First-principles data

[DFT (r2SCAN)] Ga2Os [Fddd]: hole polaron coupling constant (Froehlich alpha) = 0.287, binding energy of the hole polaron = 7.1 meV, polaron effective mass mp* (holes) = 0.21 m0, average energy of the polar longitudinal-optic modes = 24 meV
[DFT (r2SCAN)] RhSi4As4 [P1]: stiffness matrix element C24 = 8.2 GPa, stiffness matrix element C25 = 4.8 GPa, stiffness matrix element C26 = 9.9 GPa, stiffness matrix element C34 = 2.0 GPa, stiffness matrix element C35 = -1.9 GPa, stiffness matrix element C36 = -6.9 GPa